Calculated properties

At the r2SCAN meta-GGA level, O<sub>5</sub>Sc<sub>2</sub>Si [I4<sub>1</sub>/amd] shows a Si–O nearest-neighbor distance of 1.64 Å and a Sc–O nearest-neighbor distance of 2.11 Å. At the DD-RSH-CAM level, Te vacancy in wurtzite ZnTe [P63mc] (remark: further charges may be stable) shows a transition level (0/2+) above E<sub>v</sub> of 1.04 eV, a transition level (0/2+) below E<sub>c</sub> of 1.80 eV, a transition level (2-/0) above E<sub>v</sub> of 1.79 eV and a transition level (2-/0) below E<sub>c</sub> of 1.05 eV. At the r2SCAN meta-GGA level, a chemically disordered alloy of V<sub>0.25</sub>La<sub>0.75</sub>Pd<sub>3</sub> [Pm-3m] shows a mixing enthalpy of 28.3 meV atom⁻¹, a solid-solution interaction parameter W of 0.604 eV per shared site, a mass per unit volume of 10.3 g/cm³ and a relative volume deviation from Vegard's law of 0.5 %. According to r2SCAN meta-GGA, LiSr3Cd [Cmcm] has a L* value of 78, a color coordinate a* of 10, a color parameter b* of 11 and a chroma C* of 15. According to r2SCAN meta-GGA, AsCs<sub>5</sub>I<sub>3</sub>K [P4/nmm] has a ΔE<sub>f</sub> of -1.2 eV/atom. At the r2SCAN+rVV10 level, amorphous Si61Al15Mg13Zr11 oxynitride with 45% N (remark: a learned potential made the glass) shows a dens. of 3.21 g/cm³. According to r2SCAN+rVV10 shifted to the HSE06 gap, At<sub>2</sub>FrRb [R-3m] has a photon energy at which the direct absorption coefficient reaches 1 μm⁻¹ of 3.85 eV, a theoretical absorption threshold measured from the band-gap energy of 0.02 eV, a photon energy at which the direct absorption coefficient reaches 10 μm⁻¹ of 4.72 eV, an α<sub>direct</sub> at λ = 589 nm of 0.00 per μm and a η<sub>max</sub> of an ideal 0.5 μm thick solar cell (direct transitions only) of 0.2 %. At the optB88-vdW level, Hf2RuCu [Fm-3m] (+0.8% uniaxial strain along [110]) shows a D(E) averaged from about 0.2 eV below to about 0.2 eV above E<sub>F</sub> of 0.760 states/eV per atom and a Fermi velocity averaged over the Fermi surface of 3.742 10⁵ m/s. At the r2SCAN with HSE06 band edges level, Al at the Si position (AlSi) in monoclinic CHo2N6Si4 [P2_1/c] (site 4e at 0.18 0.23 0.66) (remark: further charges may be stable) shows a number of singly occupied orbitals in the 0 charge state of 1 and a number of singly occupied orbitals in the -1 charge state of 0.00. At the r2SCAN+U level, CaMnO3 [Pnma] (at 600 K) shows a frequency ω at which the normalized cumulative κ<sub>L</sub> reaches 50% of 99 1/cm and a frequency ω at which the normalized cumulative κ<sub>L</sub> reaches 90% of 322 1/cm. According to r2SCAN+U, Ba<sub>2</sub>MgO<sub>14</sub>Si<sub>4</sub>V<sub>2</sub> [P1] has an electric field gradient V<sub>zz</sub> at Mg of -3.85 ×10²¹ V/m², an EFG asymmetry parameter η at the Mg site of 0.89, a size of the Mg NMR quadrupolar coupling C<sub>Q</sub> of 18.5 MHz and a highest pure quadrupole resonance frequency of magnesium of 4.99 MHz. At the r2SCAN meta-GGA level, Br<sub>12</sub>NiSc<sub>7</sub>(10-10) surface [R-3] shows an E<sub>surf</sub> of 0.2 J/m². At the HSE06 hybrid DFT level, CoS<sub>8</sub>V<sub>4</sub> [P6<sub>3</sub>/mmc] shows a theoretical band-gap energy of 0.7 eV. According to r2SCAN+U+rVV10, Cl<sub>6</sub>Cs<sub>2</sub>NaNi [P-3m1] has a nickel 3d density of states at the Fermi energy per eV per nickel atom of 0.45 and a chlorine 3p density of states at the Fermi energy per eV per chlorine atom of 0.41. At the r2SCAN+SOC level, Br<sub>3</sub>Mo [P6<sub>3</sub>/mcm] shows a magnetic anisotropy energy density of -0.55 MJ/m³ and a magnetocrystalline anisotropy energy of -0.41 meV per magnetic atom. According to r2SCAN meta-GGA, CuScOS [P4/nmm] has a Cu root mean square displacement (1D RMSD) at 0 K of 0.057 Å, a Sc root mean square displacement (1D RMSD) at 0 K of 0.045 Å, an O root mean square displacement (1D RMSD) at 0 K of 0.053 Å and a S root mean square displacement (1D RMSD) at 0 K of 0.054 Å. At the HSE06 hybrid DFT level, Al on Zr's site in ZrO2 [P42/nmc] (remark: further charges may be stable) shows a transition level (1-/1+) above E<sub>v</sub> of 1.56 eV and a transition level (1-/1+) below E<sub>c</sub> of 4.16 eV. At the r2SCAN meta-GGA level, CuGaHg<sub>2</sub>S<sub>4</sub> [I-4] shows a bulk modulus of 70 GPa. According to r2SCAN+rVV10, Bi<sub>2</sub>Fr<sub>2</sub>Sn [Ibam] has an average Bader charge of Fr of 0.71 e, an average Bader charge of Sn of 0.17 e and an average Bader charge of Bi of -0.79 e. At the r2SCAN meta-GGA level, Fe32Ga4Al7Si21 [R3m] shows a mass per unit volume of 6.99 g/cm³, an energy of cohesion of 4.66 eV/atom and a D(E<sub>F</sub>) of 0.453 per eV per atom. At the r2SCAN meta-GGA level, CuGa<sub>5</sub>Y<sub>2</sub> [I4mm] shows a real part of the relative permittivity at 633 nm of -7.7 and an Im(ε) at 633 nm of 35. According to G0W0+BSE, Ba<sub>3</sub>F<sub>18</sub>GeSn<sub>2</sub> [R32] has an optical constant k at λ = 193 nm of 0.000. According to r2SCAN+rVV10 shifted to the HSE06 gap, Cs<sub>2</sub>O<sub>2</sub>Se<sub>2</sub>U [C2/m] has a real part of the refractive index at 589 nm with the electric field 19° off the a axis of 2.02, a RI at 589 nm (11° from the c axis) of 2.34 and a n<sub>b</sub>(589 nm) of 2.78. According to HSE06 hybrid DFT, Ra<sub>2</sub>CmO<sub>4</sub> [Pbam] has a theoretical band-gap energy of 1.6 eV. At the r2SCAN+rVV10 level, a germanium selenide (100)/Si<sub>2</sub>CN<sub>4</sub>(100) stack shows a work per unit area to separate the interface into two free surfaces of 0.72 J/m², a shortest nearest-neighbor distance across the interface of 1.91 Å and an interface dipole potential step ΔV of -0.42 eV. According to r2SCAN-L, HfPt<sub>3</sub>Zn<sub>2</sub> [P4/mmm] (remark: doubtful: it relaxed to a cell whose proportions differ from the given one's by over 8%) has an atomic volume of 16 Å³/atom. According to HSE06 hybrid DFT, Fe<sub>2</sub>Mn<sub>5</sub>Pd<sub>7</sub> [P4/mmm] (remark: not the ground state; doubtful: the cell isn't fully relaxed) has a theoretical band-gap energy of 0.0 eV. According to r2SCAN meta-GGA, Cu4Au4Al3 [I4/mmm] has a shear modulus of 35.5 GPa, a modulus of elasticity of 98.7 GPa, a negative ratio of transverse to axial strain of 0.39, a mass per unit volume of 11.8 g/cm³, a modulus of hydrostatic compression of 149 GPa and an elastic anisotropy index Aᵁ of 7.2. According to r2SCAN+rVV10, Bi2HgO4 [C2/m] has a Hg–O nearest-neighbor distance of 2.00 Å and a Bi–O nearest-neighbor distance of 2.14 Å. At the r2SCAN+rVV10 level, C<sub>13</sub>H<sub>14</sub>N<sub>4</sub>O<sub>3</sub>S [P-1] shows an electron effective mass m<sub>e</sub>* (4° off the b-axis) of 1.4 m₀, an electron m* at 4° relative to the a–b plane normal of 14 m₀ and a conduction-band effective mass 5° off the bc-plane normal of 22 m₀. At the r2SCAN meta-GGA level, AlAuV<sub>6</sub> [Pm-3] shows an ε″ (interband, 0.5 eV) of 82, an ε″ (interband, 0.75 eV) of 55, an ε″ (interband, 1 eV) of 45, an ε″ (interband, 1.25 eV) of 44, an ε″ (interband, 1.5 eV) of 41 and an ε″ (interband, 2 eV) of 29. At the r2SCAN meta-GGA level, Mo<sub>7</sub>W [R-3m] shows an ε″ (interband, 0.5 eV) of 16, an ε″ (interband, 0.75 eV) of 19, an ε″ (interband, 1 eV) of 20, an ε″ (interband, 1.25 eV) of 18, an ε″ (interband, 1.5 eV) of 21 and an ε″ (interband, 2 eV) of 31.